Calculated properties

Formula & Symmetry & Case & Method & Remark & Result \\
\hline
Au$_{3}$Si & Cmmm & - & hybrid DFT (HSE06) & - & density of electronic states g(E) within roughly 0.2 eV on either side of the Fermi level 0.349 states/eV per atom; ⟨v$_{F}$⟩ 8.893 10⁵ m/s \\
AlGaTe$_{3}$ & Cc & interstitial Al, Δμ at the growth limit of lowest defect ΔH$_{f}$ & r2SCAN+rVV10 with HSE06 band edges & further charges may be stable & E$_{f}$(q = +3, E$_{F}$ = E$_{VBM}$) 0.34 eV; E$_{f}$(q = 0, E$_{F}$ = E$_{VBM}$) 3.20 eV; E$_{f}$(q = -1, E$_{F}$ = E$_{VBM}$) 4.11 eV \\
β-BiKS$_{2}$ & - & interstitial S & r2SCAN+rVV10 with HSE06 band edges & further charges may be stable & (+3/+4) transition level above the valence band 0.23 eV; (+3/+4) transition level below the conduction band 1.90 eV; (+2/+3) triple donor level above the valence band 0.30 eV; (+2/+3) triple donor level below the conduction band 1.84 eV; (0/+2) transition level above the valence band 0.77 eV; (0/+2) transition level below the conduction band 1.37 eV \\
BaIn2P2 & P21/m & - & r2SCAN with spin–orbit coupling & The undoped crystal's own electrons and holes change the coefficient by 10 μV/K or more up to 10¹⁹ per cm³ at 900 K, and the second set's often at heavier doping and lower temperature too. Those values hang on the gap, and on giving electrons and holes the same relaxation time. r2SCAN usually makes a gap too narrow. HSE06 gives these bands a gap of 0.96 eV & Seebeck coefficient at zero doping and T = 600 K -255 uV/K; Seebeck coefficient at zero doping and T = 900 K -161 uV/K \\
InZn$_{5}$Ba$_{6}$ & Cmmm & - & DFT (r2SCAN) & - & light transmittance τ$_{v}$ of a 10 nm layer 33 %; spectral width of the indefinite-permittivity range 0.00 eV; average imaginary part of the interband relative permittivity (800–2500 nm) 27 \\
Mg$_{5}$Ca$_{3}$ & Cmmm & - & DFT (r2SCAN) & - & real part of the dielectric constant at a wavelength of 633 nm -11; optical dielectric constant (imaginary part, 633 nm) 9.5 \\
Ta$_{10}$SeS$_{3}$ & P4mm & - & r2SCAN+rVV10 & - & N(E$_{F}$) including spin-orbit coupling 0.44 per eV per atom \\
P63/mmc Hf(10-10) on C2/c Y2SiO5(20-1) & - & - & r2SCAN+rVV10 with HSE06 band edges & this method failed a lab check: a barrier's change between two metals on one substrate & Schottky barrier Φ$_{n}$ 1.47 eV; Schottky barrier Φ$_{p}$ 5.09 eV \\
Sn$_{5}$GaMn$_{6}$Hf & P$\bar{6}$m2 & - & DFT (r2SCAN) & - & 5d orbital population per Hf atom (occupied states) 3.1; Hf 5d-band center vs. E$_{F}$ (occupied states) -2.10 eV; 3d orbital population per Mn atom (occupied states) 5.7; Mn 3d-band center vs. E$_{F}$ (occupied states) -2.66 eV; 4s orbital population per Ga atom (occupied states) 1.3; Ga 4s-band center vs. E$_{F}$ (occupied states) -6.77 eV \\
La$_{2}$S$_{2}$Po & P$\bar{3}$m1 & Bi-for-Po substitution, Bi doping level: 16.7% & DFT (r2SCAN) & - & a-axis lattice constant 4.753 Å; lattice parameter c 8.018 Å; mean dopant–neighbour distance over the 6 closest atoms 3.512 Å; per-atom volume change ΔV/V$_{0}$ 0.207 % \\
PtMnCa$_{2}$O$_{6}$ & C2/m & - & r2SCAN+U shifted to the HSE06 gap & - & static refractive index n(0) 2.80; electronic contribution to the dielectric constant 7.83; real part of the complex refractive index at 589 nm 3.65; static electronic birefringence 0.128; 589 nm birefringence 0.568; threshold energy for direct absorption of 1 per micrometer 1.85 eV \\
cinnabar (HgS) & P3$_{2}$21 & +1.5% (11$\bar{2}$0) biaxial strain, out-of-plane dimension fixed & r2SCAN+D3(BJ) & - & strain energy per atom 1.728 meV per atom; mean in-plane stress (negative in compression) 0.807 GPa \\